DFT results

AuS (space group P6$_3$/mmc) by DFT (LDA) (remark: doubtful) -> E − E(P21/c) 262.0 meV/atom